Computed values

Crystal; Space group; Functional; Drude lifetime of the electrons at 300 K in r2SCAN, with any correction for spin-orbit coupling [fs]; Phonon-limited resistivity at 77 K by Ziman's formula in r2SCAN, with any correction for spin-orbit coupling [μΩ cm]; Plasma energy in r2SCAN, with any correction for spin-orbit coupling [eV]; Rise of the phonon-limited resistivity with temperature at 300 K in r2SCAN, with any correction for spin-orbit coupling [% per K]; Ratio of the highest to the lowest resistivity by direction; Phonon-limited resistivity at 300 K along the best direction [μΩ cm]
AgMg3; P63/mmc; r2SCAN; 20.7; 0.72; 7.24; 0.366; 1.13; 4.16